Computed values

crystal & symmetry & theory & remark & formation enthalpy [eV atom⁻¹] \\
\hline
Mg2Zn2S2TeSe & Pm & SCAN & doubtful: it includes the strain energy of another functional's geometry & -1.07 \\
Sc4PdPt3 & P4/mmm & r2SCAN meta-GGA & - & -1.22 \\